DFT results

lanthanum rhodium boride La2Rh6B (space group Fm-3m), (111) facet
functional: RPA, on RPBE's structures
RPA adsorption energy of CO: -1.89 eV